First-principles data

- CaAg5Ga2 (Immm): DFT (r2SCAN) reflectance (450 nm) 61 %, reflectance (550 nm) 76 %, reflectance (633 nm) 78 %, reflectance (650 nm) 78 %